Calculated properties

Rh-Ta-Ga compound Rh$_{2}$TaGa in I4/mmm, #139
functional: DFT-r2SCAN
reflectivity for light of wavelength 450 nm: 54 %
reflectivity for light of wavelength 550 nm: 52 %
reflectivity for light of wavelength 633 nm: 50 %
reflectivity for light of wavelength 650 nm: 50 %

Sc-Co-Ga compound ScCoGa$_{4}$ in Cmcm, #63
functional: DFT-r2SCAN
reflectivity for light of wavelength 450 nm: 60 %
reflectivity for light of wavelength 550 nm: 58 %
reflectivity for light of wavelength 633 nm: 58 %
reflectivity for light of wavelength 650 nm: 58 %

Ca-La-Pd compound CaLaPd$_{4}$ in F-43m, #216
functional: DFT-r2SCAN
reflectivity for light of wavelength 450 nm: 46 %
reflectivity for light of wavelength 550 nm: 48 %
reflectivity for light of wavelength 633 nm: 63 %
reflectivity for light of wavelength 650 nm: 65 %

Mg-Ag-Ga compound MgAgGa in I4mm, #107
functional: DFT-r2SCAN
reflectivity for light of wavelength 450 nm: 74 %
reflectivity for light of wavelength 550 nm: 64 %
reflectivity for light of wavelength 633 nm: 68 %
reflectivity for light of wavelength 650 nm: 69 %